Simulation summary

chalcopyrite BeSiAs₂ | HSE06+SOC | undoped conductivity over relaxation time (a, 900 K): 0.00067 ×10¹⁸ per Ω m s | undoped conductivity over relaxation time (c, 900 K): 0.00067 ×10¹⁸ per Ω m s
Rb₂SiAs₂ (Ibam) | r²SCAN+SOC | undoped conductivity over relaxation time (900 K): 0.0022 ×10¹⁸ per Ω m s
IrSe2 (Pnma) | r²SCAN+SOC (remark: The undoped crystal's own electrons and holes change the coefficient by 10 μV/K or more up to 10²¹ per cm³ at 300 K, up to 10²¹ at 600 K and up to 10²¹ at 900 K, and the second set's often at heavier doping and lower temperature too. Those values hang on the overlap, and on giving electrons and holes the same relaxation time. r2SCAN can close a real gap. HSE06 gives these bands no gap) | undoped conductivity over relaxation time (300 K): 60 ×10¹⁸ per Ω m s | undoped conductivity over relaxation time (600 K): 69 ×10¹⁸ per Ω m s | undoped conductivity over relaxation time (900 K): 77 ×10¹⁸ per Ω m s
Pt4SeS3 (P-4m2) | HSE06+SOC | undoped conductivity over relaxation time (900 K): 0.0017 ×10¹⁸ per Ω m s
Cu₂HgSnTeS₃ (Cm) | r²SCAN+SOC (remark: The undoped crystal's own electrons and holes change the coefficient by 10 μV/K or more up to 10¹⁹ per cm³ at 300 K, up to 10²⁰ at 600 K and up to 10²⁰ at 900 K, and the second set's often at heavier doping and lower temperature too. Those values, of which some even have their sign reversed, hang on the gap, and on giving electrons and holes the same relaxation time. r2SCAN usually makes a gap too narrow. HSE06 gives these bands a gap of 0.51 eV) | undoped conductivity over relaxation time (300 K): 0.67 ×10¹⁸ per Ω m s | undoped conductivity over relaxation time (600 K): 2.1 ×10¹⁸ per Ω m s | undoped conductivity over relaxation time (900 K): 4.6 ×10¹⁸ per Ω m s
2H-molybdenum ditelluride (P6₃/mmc) | HSE06+SOC | undoped conductivity over relaxation time (600 K): 0.00022 ×10¹⁸ per Ω m s | undoped conductivity over relaxation time (900 K): 0.016 ×10¹⁸ per Ω m s
CuScS₂ (P3m1) | HSE06+SOC | undoped conductivity over relaxation time (a, 900 K): 0.00013 ×10¹⁸ per Ω m s | undoped conductivity over relaxation time (c, 900 K): 0.00012 ×10¹⁸ per Ω m s
chalcopyrite zinc tin nitride | HSE06+SOC | undoped conductivity over relaxation time (900 K): 0.0061 ×10¹⁸ per Ω m s